Calculated properties

Tl5Br4F (#139) by r²SCAN+rVV10 → theoretical smallest same-k valence-to-conduction gap with SOC 1.76 eV
NICl (P21/c) by r²SCAN+rVV10 → theoretical smallest same-k valence-to-conduction gap with SOC 1.67 eV
Ba3PbSn2O9 (#164) by DFT (r2SCAN) → theoretical smallest same-k valence-to-conduction gap with SOC 0.68 eV
IrCuCdH6 (#5) by DFT (r2SCAN) → theoretical smallest same-k valence-to-conduction gap with SOC 1.91 eV
BiInTe3 (P21/m) by r²SCAN+rVV10 → theoretical smallest same-k valence-to-conduction gap with SOC 0.15 eV
Sr3Ce2HfAs6 (#12) by r²SCAN+rVV10 → theoretical smallest same-k valence-to-conduction gap with SOC 0.57 eV
TlCuTiF6 (P-31c) by DFT (r2SCAN) → theoretical smallest same-k valence-to-conduction gap with SOC 0.60 eV
Cs3Tl3HgBr8 (R-3m) by r²SCAN+rVV10 → theoretical smallest same-k valence-to-conduction gap with SOC 2.66 eV
CuSn2TeS3 (#166) by r²SCAN+rVV10 → theoretical smallest same-k valence-to-conduction gap with SOC 0.57 eV
RbRaAsS4 (#11) by r²SCAN+rVV10 → theoretical smallest same-k valence-to-conduction gap with SOC 2.17 eV
LiThBr5 (#15) by r²SCAN+rVV10 → theoretical smallest same-k valence-to-conduction gap with SOC 4.00 eV
C10H22PPt (#2) by r²SCAN+rVV10 → theoretical smallest same-k valence-to-conduction gap with SOC 3.36 eV
Ba3GaSb3 (#62) by r²SCAN+rVV10 → theoretical smallest same-k valence-to-conduction gap with SOC 0.14 eV
TlCd2PaO6 (#146) by DFT (r2SCAN) → theoretical smallest same-k valence-to-conduction gap with SOC 2.37 eV
Tl3BiI4Br2 (#5) by r²SCAN+rVV10 → theoretical smallest same-k valence-to-conduction gap with SOC 1.46 eV
PbCdIn2I6 (#146) by r²SCAN+rVV10 → theoretical smallest same-k valence-to-conduction gap with SOC 1.54 eV